DFT results

According to r2SCAN meta-GGA, HfZr2Ir (I-42m) (remark: the magnetic order is undecided) has a largest atomic magnetic moment of 0.14 Bohr magnetons, a magnetic polarization J of 0.04 T, a Fermi-level spin polarization magnitude of 6 % and an energy gain of the FM state over the most stable alternative spin configuration of 2 meV per magnetic atom. According to r2SCAN meta-GGA, CrHf31N16 (Pm) has a largest atomic magnetic moment of 2.42 Bohr magnetons, a magnetic polarization J of 0.00 T, a Fermi-level spin polarization magnitude of 0.00 % and an energy gain of the FM state over the most stable alternative spin configuration of -47 meV per magnetic atom.